According to PBEsol, NaCaP (P-62m) has a volume of the conventional unit cell of 200.0 Å³, a number of formula units Z of 3 and a volume per atom of 22.23 Å³.

According to PBEsol, RhNiCu (Imm2) has a volume of the conventional unit cell (6 atoms) of 71.54 Å³.